Calculated properties

PtSmAs (P63/mmc)
functional: r2SCAN
second-order elastic constant C11: 228 GPa
second-order elastic constant C12: 131 GPa
second-order elastic constant C13: 67.2 GPa
second-order elastic constant C33: 146 GPa
second-order elastic constant C44: 49.2 GPa

AuNiTa2 (P4mm)
functional: r2SCAN
remark: elastically unstable
second-order elastic constant C11: 236 GPa
second-order elastic constant C12: 246 GPa
second-order elastic constant C13: 184 GPa
second-order elastic constant C33: 294 GPa
second-order elastic constant C44: 104 GPa
second-order elastic constant C66: 91.8 GPa

PdEu2H4 (Pnma)
functional: r2SCAN
second-order elastic constant C11: 103 GPa
second-order elastic constant C12: 30.9 GPa
second-order elastic constant C13: 34.0 GPa
second-order elastic constant C22: 99.2 GPa
second-order elastic constant C23: 31.5 GPa
second-order elastic constant C33: 98.2 GPa

Pd6DyNaO8 (Pm-3)
functional: r2SCAN
second-order elastic constant C11: 288 GPa
second-order elastic constant C12: 127 GPa
second-order elastic constant C44: 38.5 GPa

GaLa2Si2 (Immm)
functional: r2SCAN
second-order elastic constant C11: 101 GPa
second-order elastic constant C12: 29.4 GPa
second-order elastic constant C13: 62.1 GPa
second-order elastic constant C22: 93.0 GPa
second-order elastic constant C23: 52.8 GPa
second-order elastic constant C33: 151 GPa

Pd4Rh2La2B (P4/mmm)
functional: r2SCAN
second-order elastic constant C11: 226 GPa
second-order elastic constant C12: 101 GPa
second-order elastic constant C13: 104 GPa
second-order elastic constant C33: 196 GPa
second-order elastic constant C44: 46.6 GPa
second-order elastic constant C66: 55.4 GPa

Sr5CaAl2O8F2 (Fmm2)
functional: r2SCAN
second-order elastic constant C11: 172 GPa
second-order elastic constant C12: 69.9 GPa
second-order elastic constant C13: 51.4 GPa
second-order elastic constant C22: 213 GPa
second-order elastic constant C23: 62.4 GPa
second-order elastic constant C33: 180 GPa

RuCoMgO6 (P-31c)
functional: r2SCAN+U
second-order elastic constant C11: 296 GPa
second-order elastic constant C12: 118 GPa
second-order elastic constant C13: 88.9 GPa
second-order elastic constant C33: 157 GPa
second-order elastic constant C44: 73.1 GPa
second-order elastic constant C15: -1.5 GPa

Zn6CuNi5 (Cmmm)
functional: r2SCAN
remark: elastically unstable
second-order elastic constant C44: 110 GPa
second-order elastic constant C55: 111 GPa
second-order elastic constant C66: -12.9 GPa

WNb3B4 (Pm)
functional: r2SCAN
second-order elastic constant C44: 262 GPa
second-order elastic constant C55: 208 GPa
second-order elastic constant C66: 208 GPa
second-order elastic constant C15: 14.2 GPa
second-order elastic constant C25: -4.4 GPa
second-order elastic constant C35: -1.7 GPa

NiCoP2O7 (C2)
functional: r2SCAN+U and HSE06
second-order elastic constant C46: -3.1 GPa

cation-ordered wurtzite WZn3N4
functional: r2SCAN
second-order elastic constant C44: 59.4 GPa
second-order elastic constant C55: 61.6 GPa
second-order elastic constant C66: 64.0 GPa